DFT (LDA) predicts that a (110) slab of Ir4Mg (I4/m) (12.9-Å-thick slab) (remark: doubtful: it includes the strain energy of another functional's geometry) has a surface energy per unit area of 4.0 J m-2. hybrid DFT (HSE06) gives HfPbGeO5 (C2/c) a calculated smallest direct gap of 4.52 eV, a calculated E_g (with SOC) of 4.04 eV and a calculated smallest direct gap including spin–orbit coupling (SOC) of 4.23 eV. hybrid DFT (HSE06) gives Al2Ga2NP3 (P3m1) a calculated minimum vertical band gap of 0.918 eV. DFT (r2SCAN) predicts that the (100) surface of IrAs3 (Im-3) (ending in half a plane of As over As and Ir, from the bulk band edges) has a surface electron affinity χ of 4.2 eV. r2SCAN+rVV10 predicts that C24H35I2NO5 (P1) has an effective mass of electrons in the [110] direction of 4.0 m_e and an effective mass m_n* for electrons 3° away from [1−10] of 47 m_e. DFT (r2SCAN) predicts that Cu3TaTeSe2S (Cm) has a refractive index with the optical electric field at polar angle 57° from the z-axis and azimuthal angle 180° from the x-axis of 2.591, a refractive index for light polarized along the b axis of 2.618 and a refractive index with the optical electric field at polar angle 33° from the z-axis and azimuthal angle 0° from the x-axis of 2.661. DFT (r2SCAN) predicts that Ga3PtPd2Sc3 (P-62m) has a Fermi-level density of states g(E_F) in the presence of SOC of 0.74 per eV per atom. r2SCAN+rVV10 gives SnIn2CdSb4 (P2221) a shear modulus of 21 GPa and a Young modulus of 55 GPa. r2SCAN+U predicts that CrMoF6 (R-3) has a Cr local moment of 2.38 μB and a Mo local moment of -1.75 μB. r2SCAN+D3(BJ) gives CAtN (R3m) a calculated minimum vertical band gap of 4.228 eV. rev-vdW-DF2 gives Ru substituting for Ca in CaWO4 (I41/a) (25% Ru) a net μ_spin per cell of 4.001 μB and a maximum spin magnetic moment on a single atom of 3.258 μB. r2SCAN+rVV10+SOC predicts that Cd8Ge (I4/mmm) has a DOS near E_F (about ±0.2 eV) of 0.272 states/eV per atom.